Computed values

r²SCAN+rVV10 predicts that CoY3Te in No. 11 has an energy above hull of 30 meV/atom, a cohesive energy of 4.78 eV/atom, a states at Fermi level of 0.53 per eV per atom, an unenhanced Sommerfeld coefficient of 6.20 mJ/(mol K²), a density of 5.79 g/cm³ and a formation energy with spin-orbit coupling of -0.676 eV/atom.
r2SCAN predicts that Co2In9 in P21/c has a cohesive energy of 2.79 eV/atom, a states at Fermi level of 0.36 per eV per atom, an unenhanced Sommerfeld coefficient of 9.2 mJ/(mol K²) and a density of 8.24 g/cm³.
r2SCAN predicts that Mg2AlCr3S8 in R-3m has an isochoric heat capacity (50 K) of 36 J/(mol K), an isochoric heat capacity (100 K) of 134 J/(mol K), an isochoric heat capacity (200 K) of 259 J/(mol K), an isochoric heat capacity (298 K) of 304 J/(mol K), an isochoric heat capacity (600 K) of 337 J/(mol K) and an isochoric heat capacity (1000 K) of 344 J/(mol K).
r²SCAN+rVV10 gives Sn3Ag3Se8 in No. 166 an energy above hull of 32 meV/atom, a cohesive energy of 3.26 eV/atom, a states at Fermi level of 0.46 per eV per atom, an unenhanced Sommerfeld coefficient of 15.0 mJ/(mol K²), a density of 6.13 g/cm³ and a formation energy with spin-orbit coupling of -0.293 eV/atom.
r2SCAN predicts that La2ScZrPt2 in Ibam has an energy above hull of 0.0 meV/atom, a cohesive energy of 5.78 eV/atom, a states at Fermi level of 0.90 per eV per atom, an unenhanced Sommerfeld coefficient of 12.66 mJ/(mol K²), a density of 8.77 g/cm³ and a formation energy with spin-orbit coupling of -0.956 eV/atom.
r2SCAN gives InRu6Hf5 in No. 71 an energy above hull of 0.0 meV/atom, a cohesive energy of 6.78 eV/atom, a states at Fermi level of 0.22 per eV per atom, an unenhanced Sommerfeld coefficient of 6.1 mJ/(mol K²), a density of 13.35 g/cm³ and a formation energy with spin-orbit coupling of -0.784 eV/atom.
r²SCAN, harmonic gives TaLuP2 in No. 194 a ratio of the lowest phonon gap's upper edge to its lower by r2SCAN (1 if there is no gap) of 2.04, a zero-point energy by r2SCAN of 42.1 meV per atom and a vibrational entropy at 298 K by r2SCAN of 116.0 J/(mol K).
a learned potential, harmonic, on a structure that the potential relaxed and DFT didn't gives BaMn2O4 in P21/m a ratio of the lowest phonon gap's upper edge to its lower (1 if there is no gap) by a learned potential of 1, a zero-point energy by a learned potential of 61.8 meV per atom and a vibrational entropy at 298 K by a learned potential of 144.9 J/(mol K).
r2SCAN gives Ce2CN4 in No. 164 an isochoric heat capacity (50 K) of 21.7 J/(mol K), an isochoric heat capacity (100 K) of 62.3 J/(mol K), an isochoric heat capacity (200 K) of 107.8 J/(mol K), an isochoric heat capacity (298 K) of 129.5 J/(mol K), an isochoric heat capacity (600 K) of 154.7 J/(mol K) and an isochoric heat capacity (1000 K) of 165.2 J/(mol K).
r2SCAN predicts that ZnAu2Ag9 in No. 123 has an energy above hull of 22 meV/atom, a cohesive energy of 2.89 eV/atom, a states at Fermi level of 0.26 per eV per atom, an unenhanced Sommerfeld coefficient of 7.3 mJ/(mol K²), a density of 11.61 g/cm³ and a formation energy with spin-orbit coupling of -0.041 eV/atom.
r²SCAN+rVV10 gives amorphous Sb58Se42 (remark: a learned potential made the glass) a vibrational entropy at 300 K of 5.57 k_B per atom and a zero-point energy of 20.3 meV/atom.
PET-OMAD-S (machine-learned potential) predicts that BeMgO2 in No. 8 has a mean linear thermal expansion coefficient at 300 K of 9.020 10⁻⁶/K, a mean Grüneisen parameter at 300 K of 1.364, a heat capacity at constant pressure at 300 K of 66.64 J/(mol K) and an entropy at 298.15 K of 48.96 J/(mol K).
r2SCAN gives ordered Hf0.5Ti1.5CAs in No. 156 an energy above hull of 39 meV/atom, a cohesive energy of 6.18 eV/atom, a states at Fermi level of 0.68 per eV per atom, an unenhanced Sommerfeld coefficient of 6.36 mJ/(mol K²), a density of 7.39 g/cm³ and a formation energy with spin-orbit coupling of -1.011 eV/atom.
r2SCAN gives Ga3Na4Si3O12Cl sodalite a vibrational entropy (50 K) of 37 J/(mol K), a vibrational entropy (100 K) of 126 J/(mol K), a vibrational entropy (200 K) of 308 J/(mol K), a vibrational entropy (298 K) of 455 J/(mol K), a vibrational entropy (600 K) of 782 J/(mol K) and a vibrational entropy (1000 K) of 1056 J/(mol K).
r²SCAN+rVV10 predicts that YCuMnTe3 in Cmcm has a vibrational entropy (50 K) of 42.6 J/(mol K), a vibrational entropy (100 K) of 108.6 J/(mol K), a vibrational entropy (200 K) of 199.2 J/(mol K), a vibrational entropy (298 K) of 256.8 J/(mol K), a vibrational entropy (600 K) of 359.4 J/(mol K) and a vibrational entropy (1000 K) of 435.6 J/(mol K).
r2SCAN predicts that NbO2 in C2 has a vibrational entropy (50 K) of 3.9 J/(mol K), a vibrational entropy (100 K) of 13.5 J/(mol K), a vibrational entropy (200 K) of 36.9 J/(mol K), a vibrational entropy (298 K) of 57.6 J/(mol K), a vibrational entropy (600 K) of 102.3 J/(mol K) and a vibrational entropy (1000 K) of 138.9 J/(mol K). Measurements on NbO2 (I41/a) find a standard entropy of 54.5 J/(mol K) (298 K).
r²SCAN, harmonic, at constant volume predicts that CoDyB4 in No. 55 has a harmonic heat capacity at 298 K by r2SCAN of 97.8 J/(mol K).
r2SCAN gives Y2Au3Ga5 in Cmc21 an energy above hull of 0.0 meV/atom, a cohesive energy of 3.93 eV/atom, a states at Fermi level of 0.29 per eV per atom, an unenhanced Sommerfeld coefficient of 6.9 mJ/(mol K²), a density of 9.78 g/cm³ and a formation energy with spin-orbit coupling of -0.681 eV/atom.
r²SCAN+rVV10 predicts that Ba3Pd2Bi3 in Cmcm has an energy above hull of 32 meV/atom, a cohesive energy of 3.79 eV/atom, a states at Fermi level of 0.35 per eV per atom, an unenhanced Sommerfeld coefficient of 6.64 mJ/(mol K²), a density of 8.29 g/cm³ and a formation energy with spin-orbit coupling of -0.880 eV/atom.
r2SCAN gives PbTh in No. 141 an energy above hull of 131 meV/atom, a cohesive energy of 4.73 eV/atom, a states at Fermi level of 0.86 per eV per atom, an unenhanced Sommerfeld coefficient of 4.04 mJ/(mol K²), a density of 11.85 g/cm³ and a formation energy with spin-orbit coupling of -0.380 eV/atom. In experiments on it, the density is 12.51 g/cm³ (tetragonal, related to α-ThSi2, X-ray density, X-ray powder diffraction).
r²SCAN+U predicts that TlMo6O17 in P-3m1 has an energy above hull of 13 meV/atom, a states at Fermi level of 0.04 per eV per atom, an unenhanced Sommerfeld coefficient of 2.2 mJ/(mol K²), a density of 4.65 g/cm³ and a formation energy with spin-orbit coupling of -1.877 eV/atom.
r²SCAN, harmonic, at constant volume gives Ag in No. 58 a harmonic heat capacity at 298 K by r2SCAN of 24.4 J/(mol K). When Ag (Fm-3m) is measured, the heat capacity is 24.8 J/(mol K) (normal conditions).
r2SCAN gives Sn3In2Sr3 in No. 63 an energy above hull of 56 meV/atom, a cohesive energy of 3.11 eV/atom, a states at Fermi level of 0.27 per eV per atom, an unenhanced Sommerfeld coefficient of 5.04 mJ/(mol K²), a density of 5.54 g/cm³ and a formation energy with spin-orbit coupling of -0.620 eV/atom.
PBEsol+DMFT predicts that the (110) CoRuZrHf surface in No. 216 (9.0 Å slab) has an electronic heat capacity coefficient γ of 7.508 mJ/(mol K²).
PET-OMat, harmonic, on a structure that the potential relaxed and DFT didn't predicts that CrY6Ge in No. 38 has a ratio of the lowest phonon gap's upper edge to its lower (1 if there is no gap) by a learned potential of 1.04, a zero-point energy by a learned potential of 20.2 meV per atom and a vibrational entropy at 298 K by a learned potential of 345.6 J/(mol K).
r²SCAN+U predicts that orthorhombic LaTiO3 in Pnma has a vibrational entropy (50 K) of 7.5 J/(mol K), a vibrational entropy (100 K) of 26.5 J/(mol K), a vibrational entropy (200 K) of 70.5 J/(mol K), a vibrational entropy (298 K) of 107.5 J/(mol K), a vibrational entropy (600 K) of 185.5 J/(mol K) and a vibrational entropy (1000 K) of 247.0 J/(mol K).
PET-OMAD-S (machine-learned potential) predicts that rock-salt AgI has a mean linear thermal expansion coefficient at 300 K of 35.15 10⁻⁶/K, a mean Grüneisen parameter at 300 K of 3.002, a heat capacity at constant pressure at 300 K of 54.10 J/(mol K) and an entropy at 298.15 K of 111.06 J/(mol K). As measured, AgI (iodargyrite, P63mc) has a standard entropy of 115.5 J/(mol K) (298 K). As measured, AgI (phase not stated) has a heat capacity of 56.82 J/(mol K) (298 K). As measured, AgI (zincblende, F-43m) has a linear thermal expansion coefficient of -2.5 10⁻⁶/K (300 K).
PET-OMAD-S (machine-learned potential) gives D022 Al3Nb a lowest optical phonon at the zone centre (negative if imaginary) of 176.9 cm⁻¹, a mean linear thermal expansion coefficient at 300 K of 15.21 10⁻⁶/K, a thermal expansion coefficient across the c axis at 300 K of 13.23 10⁻⁶/K, a thermal expansion coefficient along the c axis at 300 K of 19.16 10⁻⁶/K, a mean Grüneisen parameter at 300 K of 2.227 and a heat capacity at constant pressure at 300 K of 91.12 J/(mol K).
PBEsol+DMFT gives cubic VBaO3 an electronic heat capacity coefficient γ of 8.855 mJ/(mol K²).
r2SCAN gives Ir6CrMo in No. 187 an energy above hull of 23 meV/atom, a cohesive energy of 6.76 eV/atom, a states at Fermi level of 0.62 per eV per atom, an unenhanced Sommerfeld coefficient of 11.76 mJ/(mol K²), a density of 19.17 g/cm³ and a formation energy with spin-orbit coupling of -0.278 eV/atom.
PET-MAD, harmonic, on a structure that the potential relaxed and DFT didn't predicts that RuSnPd2Te6 in No. 10 has a ratio of the lowest phonon gap's upper edge to its lower (1 if there is no gap) by a learned potential of 1, a zero-point energy by a learned potential of 22.9 meV per atom and a vibrational entropy at 298 K by a learned potential of 404 J/(mol K).
r²SCAN+U predicts that MnV4O12 in C2 has an isochoric heat capacity (50 K) of 53 J/(mol K), an isochoric heat capacity (100 K) of 128 J/(mol K), an isochoric heat capacity (200 K) of 238 J/(mol K), an isochoric heat capacity (298 K) of 301 J/(mol K), an isochoric heat capacity (600 K) of 379 J/(mol K) and an isochoric heat capacity (1000 K) of 406 J/(mol K).